Calculations on Immm K$_{2}$PtS$_{2}$ (001)/R$\bar{3}$m BaSiF$_{6}$ (10$\bar{1}$0) with r2SCAN+rVV10 yield a work of separation of 0.452 J/m², a shortest distance across of 2.50 Å and an interface dipole of -1.90 eV.

With r2SCAN+rVV10, we obtain for P4/nmm AcOCl (001)/Fm$\bar{3}$m BaO (100) a work of separation of 0.264 J/m², a shortest distance across of 3.31 Å and an interface dipole of 0.196 eV.

With r2SCAN+rVV10, we obtain for a cubic CdSe (111)A/orthorhombic Ag₂BaSnSe₄ (100) stack, fit 2 a work of separation of 0.695 J/m², a shortest distance across of 2.48 Å and an interface dipole of 0.00126 eV.

With r2SCAN+rVV10, we obtain for P$\bar{3}$m1 MgAl$_{2}$C$_{2}$ (0001)/Fm$\bar{3}$m Li$_{2}$Te (111) a work of separation of 0.46 J/m², a shortest distance across of 2.40 Å and an interface dipole of 0.46 eV.

Calculations on F$\bar{4}$3m CuI (110)/P2$_{1}$/c As$_{2}$Se$_{3}$ (010) with r2SCAN+rVV10 yield a work of separation of 0.31 J/m², a shortest distance across of 2.39 Å and an interface dipole of 0.43 eV.

With r2SCAN+rVV10, we obtain for P63mc BeO(11-20) on I41/a CaZnF4(101) a work of separation of 1.06 J/m², a shortest distance across of 1.63 Å and an interface dipole of 0.880 eV.

With r2SCAN+rVV10, we obtain for Pnma PdSi (101)/P$\bar{3}$1c Ti$_{3}$O (0001) a work of separation of 4.01 J/m², a shortest distance across of 2.51 Å and a contact potential of 0.173 eV.

Calculations on Fm$\bar{3}$m Cs$_{2}$TeCl$_{6}$ (110)/Ia$\bar{3}$ Y$_{2}$O$_{3}$ (110) with r2SCAN+rVV10 yield a work of separation of 0.293 J/m², a shortest distance across of 2.79 Å and an interface dipole of 0.101 eV.

With r2SCAN+rVV10, we obtain for Fd$\bar{3}$m ZrMo$_{2}$ (111)/P$\bar{3}$m1 Ge$_{2}$Sb$_{2}$Te$_{5}$ (0001) (remark: this method failed a lab check: work of separation) a work of separation of 2.88 J/m².

With r2SCAN+rVV10, we obtain for Fm$\bar{3}$m Pd (111)/Fm$\bar{3}$m Al (111) a work of separation of 5.27 J/m², a shortest distance across of 2.50 Å and a contact potential of 1.15 eV.

Calculations on P$\bar{1}$ HfZrO$_{4}$ (001) [baddeleyite (001)]/P4$_{2}$/nmc HfO$_{2}$ (001) with r2SCAN+rVV10 yield a work of separation of 3.53 J/m², a shortest distance across of 2.14 Å and an interface dipole of -0.32 eV.

Calculations on Pm-3m KMgH3(110) on Fd-3m Ge(110) with r2SCAN+rVV10 yield a work of separation of 1.30 J/m², a shortest distance across of 1.58 Å and an interface dipole of -2.14 eV.